r²SCAN gives the (001) surface of Hf7ZrO16 (P-1) (ending in 2 O over 2 Hf, 2 O, 2 O, 2 Hf, 2 O, 2 O and 2 Hf, from the bulk band edges) a surface ionization energy of 6.92 eV.

rigid-ion Morse (force field) predicts that Ca₄SiGeO₈ (F222) has an elastic Debye temperature of 480.1 K.

r²SCAN gives Ti₄C (R3̄m) a resistivity times mean free path along worst axis of 25.1 ×10⁻¹⁶ Ω m².

r²SCAN gives Ag₅Zn₄ (I4/mmm) a states at the Fermi level of 0.24 per eV per atom.

r2SCAN+rVV10 with HSE06 band edges predicts that GaSe on PtTe2 has an electron barrier from the lower sheet into the upper of 0.532 eV.

r2SCAN+rVV10 gives CsPrHgSe₃ (Cmcm) a rms displacement along one axis at 298 K (Cs) of 0.158 Å, a rms displacement along one axis at 298 K (Pr) of 0.112 Å, a rms displacement along one axis at 298 K (Hg) of 0.144 Å and a rms displacement along one axis at 298 K (Se) of 0.115 Å.

r2SCAN+rVV10 predicts that P63/mmc Ti3SiC2(10-12) on I4/mmm Ba2ZrO4(001) has a shortest distance across of 1.88 Å and an interface dipole of 2.42 eV.

r²SCAN gives the (110) surface of B2AsP (P-4m2) (ending in half a plane of B over AsP) an empty surface states below conduction bottom of 1.21 eV and a tensile surface stress averaged over directions of 2.1 N/m.

PET-OMAD-S (machine-learned potential) predicts that Cs2Cd2Br5Cl (I4/mmm) has a shear modulus (Hill average) of 13.75 GPa, a Young's modulus (Hill average) of 35.75 GPa, a highest zone-centre vibration of the computed cell of 216.5 cm⁻¹, an energy of mixing from CsCdCl3 and CsCdBr3 in the Pm-3m structure of 2.877 meV/atom, a Poisson's ratio (Hill average) of 0.300 and a longitudinal speed of sound in a polycrystal of 3.175 km/s.

r²SCAN predicts that Ca₈Ag₂Au (C2/m) has a permittivity at 633 nm (ε1) of -10 and a permittivity at 633 nm (ε2) of 5.9.

r2SCAN+rVV10 gives a C₆H₁₂Ga₄O₁₈P₆(011) slab (P1̄) (outermost layer a half-occupied layer of O, subsurface O, P, H, GaHO, a half-occupied layer of O and C) a filled surface states above valence top of 2.32 eV, an empty surface states below conduction bottom of 0.45 eV and a tensile surface stress averaged over directions of 0.6 N/m.

r²SCAN predicts that Ni₈RuS₈ (Fm3̄m) has a magnon bandwidth of 154 meV.

r2SCAN+rVV10 gives Na₂CaPbCl₈ (P2/m) a volume of 26.7 Å³/atom.

r²SCAN predicts that YCu₄Au₈ (I4/mmm) has a unscreened plasma energy of free electrons of 5.10 eV, a least unscreened plasma energy over polarisations of 4.50 eV, a plasmonic quality −ε1/ε2 at 633 nm of 1.2, a sunlight absorbed by an opaque piece of 28 %, a daylight through a 10 nm film of 37 % and a width of hyperbolic range of 0.00 eV.

r²SCAN gives ScInF₆ (R3̄) (at 300 kelvin) a lattice thermal conductivity (a) of 2.8 W/(m K), a lattice thermal conductivity (b) of 2.8 W/(m K) and a lattice thermal conductivity (c) of 4.0 W/(m K).

r²SCAN predicts that CdHgZn2S4 (P3m1) has an electron effective mass of 0.15 m_e.